r²SCAN+rVV10 predicts that Ba3Bi2O (Pbam) has a shear elastic modulus of 19.4 GPa, an E of 48.4 GPa, a Poisson's coefficient ν of 0.25, a density of 6.69 g/cm³, a B of 32.2 GPa and a universal anisotropy index A^U of 0.15. r2SCAN gives tetragonal Ba₅PdAu₄ (P4/mmm) a shear elastic modulus of 14.3 GPa, an E of 37.9 GPa, a Poisson's coefficient ν of 0.33, a density of 8.46 g/cm³, a B of 36.9 GPa and a universal anisotropy index A^U of 0.19.